crystal  functional  hole mobility at 300 K (in the basal plane) [cm²/(V s)]  hole mobility at 300 K (along c) [cm²/(V s)]  hole mobility at 300 K (in the strained plane, on average) [cm²/(V s)]  hole mobility at 300 K (normal to the strained plane) [cm²/(V s)]
rhombohedral Al4C3  PBEsol on HSE06 bands+SOC  28.26  10.95  28.26  10.95